Computed values

cadmium oxide in Fm-3m, no. 225 by PBE+rVV10L => volume of the conventional unit cell (8 atoms) 107.8 Å³, volume per atom 13.47 Å³